orthorhombic VBaN₂ (Cmce) was studied in r2SCAN shifted to the HSE06 gap, where its na(589 nm) equals 1.91, its refractive index for 589 nm light polarised parallel to the b-axis equals 2.90 and its refractive index along the c axis at 589 nm equals 4.07. monoclinic Ag₃PoF₇ (Cm) was studied in r2SCAN shifted to the HSE06 gap, where its RI at 589 nm (almost normal to the bc plane) equals 1.79, its refractive index for 589 nm light polarised parallel to the b-axis equals 1.80 and its 589 nm refractive index for polarization 5° off the c-axis equals 1.83. Within r2SCAN+rVV10 shifted to the HSE06 gap, monoclinic BiLaK₂S₄ (P2/m) is found to have a n(589 nm) nearly ⊥ ab of 2.44, a refractive index at 589 nm in a direction 3° from the a axis of 2.67 and a refractive index for 589 nm light polarised parallel to the b-axis of 2.72. NiCoP2S6 (C2) was studied in r2SCAN+rVV10 shifted to the HSE06 gap, where its refractive index along c* at a wavelength of 589 nm equals 2.36, its refractive index for 589 nm light polarised parallel to the b-axis equals 2.84 and its na(589 nm) equals 2.86. In the lab, Bi2O3 (cubic) shows a refractive index of 2.42 (at 589 nm). In the lab, Bi2O3 (monoclinic, P21/c) shows a refractive index of 2.45 (at 589 nm, only one index listed). Within r2SCAN shifted to the HSE06 gap, rhombohedral bismuth oxide (Bi₂O₃) (R3̄c) is found to have a refractive index for 589 nm light polarised normal to the c axis of 2.61 and a refractive index along the c axis at 589 nm of 2.57. Within r2SCAN+rVV10 shifted to the HSE06 gap, ZrOF2 (Pca21) is found to have a na(589 nm) of 1.81, a refractive index for 589 nm light polarised parallel to the b-axis of 1.81 and a refractive index along the c axis at 589 nm of 1.83. Within r2SCAN shifted to the HSE06 gap, rhombohedral NbBaF₆ (R3̄m) is found to have a refractive index for 589 nm light polarised normal to the c axis of 1.43 and a refractive index along the c axis at 589 nm of 1.41. rhombohedral TlNaO₂ (R3̄m) was studied in r2SCAN shifted to the HSE06 gap, where its refractive index for 589 nm light polarised normal to the c axis equals 2.32 and its refractive index along the c axis at 589 nm equals 2.21. monoclinic C₆H₁₆AuBF₄N₄ (C2/c) was studied in r2SCAN+rVV10 shifted to the HSE06 gap, where its na(589 nm) equals 1.71, its refractive index for 589 nm light polarised parallel to the b-axis equals 1.74 and its refractive index along c* at a wavelength of 589 nm equals 1.88. C5H9N2O8Sm (C2221) was studied in r2SCAN+rVV10 shifted to the HSE06 gap, where its na(589 nm) equals 1.60, its refractive index for 589 nm light polarised parallel to the b-axis equals 1.62 and its refractive index along the c axis at 589 nm equals 1.56. Within r2SCAN shifted to the HSE06 gap, triclinic Hg₂CuSrF₈ (P1̄) is found to have a 589 nm refractive index along an indicatrix axis inclined at 38° to b of 1.61, a 589 nm refractive index for polarization 36° off the c-axis of 1.64 and a refractive index at 589 nm in a direction 30° from the a axis of 1.65. triclinic ordered Hf₀.₂₅Zr₀.₇₅O₂ (P1̄) was studied in r2SCAN shifted to the HSE06 gap, where its 589 nm refractive index along an indicatrix axis inclined at 9° to b equals 2.09, its 589 nm refractive index for polarization 4° off the c-axis equals 2.16 and its refractive index at 589 nm in a direction 19° from the a axis equals 2.17.